Simulation summary

Q: What does r²SCAN + SOC give for free carriers (electrons) in Ge3Sb4O12 [I-43d, cubic]?
A: The Seebeck coefficient at 300 K (doping 1e+18 per cm³) is -685 μV/K, the Seebeck coefficient at 300 K (doping 1e+19 per cm³) is -487 μV/K, the Seebeck coefficient at 300 K (doping 1e+20 per cm³) is -292 μV/K and the Seebeck coefficient at 300 K (doping 1e+21 per cm³) is -108 μV/K.